Calculated properties

DFT (r2SCAN) predicts that Ni7Ru in Fm-3m has a volume of the conventional unit cell of 355.5 Å³ and a number of atoms in the cell of 32.
DFT (PBEsol) gives BIn4NP4 in Cm a volume of the conventional unit cell (Z = 2) of 399.4 Å³ and a volume per atom of 19.97 Å³.